DFT results

Crystal, Symmetry, Method, Magnetic moment per formula unit [μB]
La2YbTh, "P4/mmm, #123", r2SCAN, 0.00
ilmenite-type cadmium metagermanate, -, rev-vdW-DF2, 0.00